First-principles data

* 4H-SiC: HSE03 calculated smallest direct gap 4.171 eV; vs lab value: SiC (3C, F-43m): smallest direct gap 6.0 eV (298 K)
* Y2PtZn16 [R3m]: r2SCAN calculated band gap with spin-orbit coupling 0.00 eV
* ErAs [Fm-3m], electrons: r2SCAN with spin–orbit coupling (remark: The undoped crystal's own electrons and holes change the coefficient by 10 μV/K or more up to 10²⁰ per cm³ at 300 K, up to 10²¹ at 600 K and up to 10²¹ at 900 K, and the second set's often at heavier doping and lower temperature too. Those values hang on the overlap, and on giving electrons and holes the same relaxation time. r2SCAN can close a real gap. In the DFT code and without spin-orbit coupling, HSE06 gives these bands no gap) Seebeck coefficient at 600 K (doping 1e+18 per cm³) -14 μV/K, Seebeck coefficient at 600 K (doping 1e+19 per cm³) -14 μV/K, Seebeck coefficient at 600 K (doping 1e+20 per cm³) -16 μV/K, Seebeck coefficient at 600 K (doping 1e+21 per cm³) -24 μV/K
* Rh2In [Pnma]: r2SCAN plasma frequency 3.33 eV, rms Fermi velocity 2.71 ×10⁵ m/s, resistivity times mean free path 13.2 ×10⁻¹⁶ Ω m², lowest plasma frequency 2.91 eV, highest plasma frequency 3.60 eV, resistivity times mean free path along best axis 11.5 ×10⁻¹⁶ Ω m²